First-principles data

| crystal | space group | theory | remark | spin magnetic moment of Ir [μB] |
|---|---|---|---|---|
| Ho1 Ir1 | Pm-3m | revTPSS | 4f moments left out | 0.00 |